Calculated properties

Al2 In3 P5 in #119 by DFT (r2SCAN) => volume of the unit cell 470.7 Å³, number of formula units Z 2
Cu1 Hf6 N4 in #63 by DFT (r2SCAN) => unit cell volume (44 atoms) 593.1 Å³
In1 La3 Te6 in #58 by r2SCAN+rVV10 => cell volume V (Z = 4) 1323 Å³, volume per atom 33.08 Å³
Ru1 V2 in #139 by DFT (r2SCAN) => cell volume (Z = 2) 79.17 Å³
Co1 Rb1 Se2 in #119 by hybrid DFT (HSE06) => cell volume V 205.0 Å³, number of atoms in the cell 8
Cu2 Pd2 Sn1 Zn3 in #166 by r2SCAN+rVV10 => unit cell volume (hexagonal axes, Z = 3) 341.3 Å³
Cu1 I1 In1 P1 in #24 by DFT (LDA) => unit cell volume 412.9 Å³, number of formula units Z 4
Al2 Ni1 in #71 by MS-PBEl => cell volume V (6 atoms) 85.87 Å³, volume per atom 14.31 Å³
SrCd6Ag4 in P-6m2 by vdW-DF-C09 => volume of the unit cell (Z = 1) 232.6 Å³
As1 Bi3 Se2 Te4 in #8 by optPBE-vdW => unit-cell volume 662.2 Å³, number of formula units Z 2
C1 F4 La2 N2 in #166 by DFT (r2SCAN) => volume of the unit cell (hexagonal axes, 27 atoms) 397.7 Å³, volume per atom 14.73 Å³
La1 P2 Pt1 Rh1 in #129 by DFT (r2SCAN) => conventional cell volume 175.5 Å³, number of formula units Z 2, volume per atom 17.55 Å³